{"compound": "MnPt3Ga", "space_group": "C2/c", "method": "r²SCAN", "magnetic moment [μB/formula unit]": 0.00}
{"compound": "Cu64O", "space_group": "Amm2", "method": "r²SCAN", "magnetic moment [μB/formula unit]": 0.00}
{"compound": "cubic PbTiO3", "space_group": "Pm-3m", "method": "r2SCAN+rVV10", "magnetic moment [μB/formula unit]": 0.00}
{"compound": "HoTl3", "space_group": "Pm-3m", "method": "PBE", "remark": "4f moments left out", "magnetic moment [μB/formula unit]": 0.00}